At the PBEsol, quasi-harmonic to first order, at constant pressure, with the electrons' part, if any level, Zr4Rh4Si7 (space group I4/mmm) shows a constant-pressure heat capacity at 300 K calculated with PBEsol of 344 J/(mol K).